[AM05] YbKSiS₄ (P2₁, #4): magnetic moment = 0.95 μB per formula unit
[r2SCAN] pseudowollastonite-type SrGeO₃: magnetic moment per formula unit = 0.00 μB
[r2SCAN+rVV10] Lu₂NaKTe₄ (R3̄m, #166): magnetic moment per formula unit = 0.00 μB
[LDA] FeAg8 (I4/mmm) (remark: another spin order may be lower): net moment = 2.91 μB/formula unit
[r2SCAN] HfSr₃O₅ (P2/c, #13): net moment = 0.00 μB/formula unit
[r2SCAN] ZrMo2O5 (Pm-3n): magnetic moment = 0.00 μB per formula unit
[r2SCAN+rVV10] ZnK₂Te₂ (Ibam, #72): net moment per formula unit = 0.00 μB
[PBEsol] VTiSc₂O₆ (R3, #146) (remark: not the ground state): magnetic moment per formula unit = 3.00 μB
[r2SCAN] Ag2CuPtO4 (P2/m): total spin moment per formula unit = 0.00 μB
[r2SCAN] AlIn₂AuPd₂Ti₃Li₂ (I4̄m2, #119): magnetic moment per formula unit = 0.00 μB
[r2SCAN] LiO₈ (R3̄m, #166): magnetic moment = 3.00 μB per formula unit
[r2SCANh] Zn15PdSn8O32 (Cmm2) (remark: the magnetic order is undecided): net moment = 2.00 μB per formula unit
[r2SCAN] ThGeTe (Imm2): net magnetic moment per formula unit = 0.00 μB
[r2SCAN] Hg2WO4 (P2/c): net magnetic moment = 0.00 μB/formula unit
[r2SCAN] MnSe (Fm3̄m, #225) (remark: not the ground state): net magnetic moment = 4.99 μB/formula unit
[r2SCAN] CrRb₂CsH₆ (Fm3̄m, #225): magnetic moment = 0.00 μB/formula unit
[r2SCAN] SrInO₄N (P2₁/c, #14): magnetic moment = 0.00 μB/formula unit
[r2SCAN] tetragonal CoSe: total spin moment = 0.00 μB/formula unit
[r2SCAN+U] Ti₄O₇ (C2/m, #12): net moment per formula unit = 0.00 μB
[r2SCAN] HfSbTe (Immm, #71): magnetic moment = 0.00 μB/formula unit
[r2SCAN+rVV10] RhNaS₂ (P6₃/mmc, #194): net moment = 0.00 μB/formula unit
[r2SCAN+rVV10] AlIrFeNb (F4̄3m, #216) (remark: other calculations of this phase find no net moment): total spin moment per formula unit = 0.99 μB
[r2SCAN+U] Fe₅Ca₆Ge₅O₂₄ (I4₁/a, #88) (remark: the magnetic order is undecided): net magnetic moment per formula unit = 9.00 μB
[PBEsol] Zr2VIn3 (R-3m) (remark: another spin order may be lower): magnetic moment = 0.83 μB per formula unit